| Crystal | Space group | System | Method | Result |
|---|---|---|---|---|
| Fe3Ni | P4/mmm | (112) face | r2SCAN | surface energy 2.56 J/m² |
| KNa2SbCl6 | R3 | strontium incorporated on the sodium sublattice (site 1 of 2), 1 in every 8 substituted | r2SCAN | substitution energy -0.70 eV |